Computed values

trigonal Pt₆GeSi₂ in P31m, no. 157 was studied in PET-MAD-S 1.6 (machine-learned potential), where its unit cell volume (9 atoms) equals 136.6 Å³.